Computed values

intermetallic Hf4CuIn [P4/mmm, no. 123]
functional: DFT (r2SCAN)
per-atom electron population of the occupied Hf(5d) states: 3.1
barycentre of the filled part of the Hf 5d band referenced to the Fermi energy: -1.88 eV
per-atom electron population of the occupied Cu(3d) states: 9.6
barycentre of the filled part of the Cu 3d band referenced to the Fermi energy: -3.57 eV
per-atom electron population of the occupied In(5s) states: 1.1
barycentre of the filled part of the In 5s band referenced to the Fermi energy: -6.14 eV

As2BiMnO8 [I-4m2, no. 119]
functional: r2SCAN+U
per-atom electron population of the occupied Bi(6s) states: 1.6
barycentre of the filled part of the Bi 6s band referenced to the Fermi energy: -8.09 eV
per-atom electron population of the occupied Bi(6p) states: 1.1
barycentre of the filled part of the Bi 6p band referenced to the Fermi energy: -4.88 eV
per-atom electron population of the occupied Mn(3d) states: 5.1
barycentre of the filled part of the Mn 3d band referenced to the Fermi energy: -2.03 eV

bismuth rhenium oxide (Bi2ReO6) [Aea2, no. 41]
functional: DFT (r2SCAN)
per-atom electron population of the occupied Bi(6s) states: 1.8
barycentre of the filled part of the Bi 6s band referenced to the Fermi energy: -9.99 eV
per-atom electron population of the occupied Bi(6p) states: 1.3
barycentre of the filled part of the Bi 6p band referenced to the Fermi energy: -5.33 eV
per-atom electron population of the occupied Re(5d) states: 4.1
barycentre of the filled part of the Re 5d band referenced to the Fermi energy: -6.18 eV

sodium tetraamidogallate [P21/c, no. 14]
functional: r2SCAN+rVV10
per-atom electron population of the occupied Ga(4s) states: 0.8
centre of gravity of the occupied Ga 4s states with respect to the top of the valence band: -7.11 eV
per-atom electron population of the occupied Ga(4p) states: 1.0
centre of gravity of the occupied Ga 4p states with respect to the top of the valence band: -2.87 eV
per-atom electron population of the occupied N(2p) states: 4.4
centre of gravity of the occupied N 2p states with respect to the top of the valence band: -3.03 eV